DFT results

hexagonal Ba-Ga compound BaGa$_{3}$ (P6$_{3}$/mmc) was studied in r2SCAN, where its C$_{11}$ equals 52.4 GPa, its C$_{12}$ equals 35.8 GPa, its C$_{13}$ equals 23.8 GPa, its C$_{33}$ equals 70.0 GPa and its C$_{44}$ equals 18.9 GPa.
Within r2SCAN, orthorhombic Mg-Sc-In compound MgSc$_{2}$In (Pmmm) is found to have an E$_{form}$ of -0.33 eV/atom.
CaPt3B2 (P6/mmm) was studied in PBEsol, where its lowest optical-branch frequency at the BZ center (negative for an imaginary mode) equals -41.15 cm⁻¹.
monoclinic lead vanadium oxide PbV$_{6}$O$_{11}$ (Cc) was studied in r2SCAN+U shifted to the HSE06 gap, where its theoretical absorption onset relative to the band gap equals 0.08 eV, its threshold energy for direct absorption of 10 per micrometer equals 1.86 eV, its 589 nm absorption coefficient due to k-conserving transitions equals 17 per μm and its theoretical maximum power conversion efficiency of a 0.5 μm thick solar cell from direct absorption equals 27.2 %.